DFT results

- Hf3Zr2S10 in C2/m: SevenNet-l3i5+D3(BJ) (machine-learned potential) conventional cell volume 654.4 Å³, number of formula units Z 2, volume per atom 21.81 Å³
- AlSi$_{3}$Sr$_{2}$ in P$\bar{6}$m2: HSE06 unit cell volume (Z = 1) 142.5 Å³